Simulation summary

Q: What does SevenNet-l3i5+D3(BJ) (machine-learned potential) give for 4H-CdI₂ [P6₃mc, No. 186]?
A: The unit cell volume (6 atoms) is 213.3 Å³.

Q: What does r2SCAN meta-GGA give for YbNiGe [Pnma, No. 62]?
A: The unit-cell volume is 206.0 Å³ and the number of formula units Z is 4.

Task: estimate the r2SCAN meta-GGA result for Th₁₀Pt₈Sn₅ [Fmm2, No. 42].
Answer: volume of the unit cell 4613 Å³ and number of atoms in the cell 184

Q: What does AM05 give for TaTi₂C₂Si [P-6m2, No. 187]?
A: The volume of the conventional unit cell is 143.5 Å³ and the number of formula units Z is 2.

Q: What does GGA-PBE give for FeCoSi [P-3m1]?
A: The unit cell volume (12 atoms) is 131.8 Å³ and the volume per atom is 10.98 Å³.

Q: What does GGA-PBEsol give for Zr₃Os₂Cd₂ [I4/mmm, No. 139]?
A: The cell volume (Z = 2) is 263.5 Å³.

Q: What does WC give for MgS [P6₃mc, No. 186]?
A: The unit-cell volume is 185.0 Å³, the number of formula units Z is 4 and the volume per atom is 23.12 Å³.

Q: What does DFT-LDA give for Mg₂Zr₂Zn [I4/mmm, No. 139]?
A: The cell volume V is 194.8 Å³, the number of formula units Z is 2 and the volume per atom is 19.48 Å³.

Q: What does OFR2 give for cadmium thiogallate (CdGa₂S₄)?
A: The unit-cell volume (14 atoms) is 312.1 Å³ and the volume per atom is 22.29 Å³.

Task: estimate the r2SCAN meta-GGA result for YHfO₂N [Pna2₁, No. 33].
Answer: unit cell volume 256.8 Å³, number of formula units Z 4 and volume per atom 12.84 Å³

Q: What does MACE-MPA-0 (machine-learned potential) give for Pt2Sn3 [R-3c]?
A: The volume of the conventional unit cell (hexagonal axes) is 706.9 Å³ and the number of atoms in the cell is 30.

Q: What does rSCAN give for ZrCu2Zn [Fm-3m]?
A: The unit cell volume (Z = 4) is 233.7 Å³.

Q: What does GGA-PBE give for Y₃Te₄ [R-3m, No. 166]?
A: The unit-cell volume (hexagonal axes, 21 atoms) is 721.1 Å³ and the volume per atom is 34.34 Å³.

Q: What does DFT-LDA give for TiSiN₂O [Cc, No. 9]?
A: The unit cell volume (Z = 4) is 277.4 Å³.

Q: What does GGA-PBEsol give for simple cubic Bi?
A: The cell volume (1 atom) is 33.48 Å³ and the volume per atom is 33.48 Å³.

Q: What does r2SCAN meta-GGA give for La₂PtGa [Amm2, No. 38]?
A: The unit cell volume (Z = 2) is 212.1 Å³ and the volume per atom is 26.51 Å³.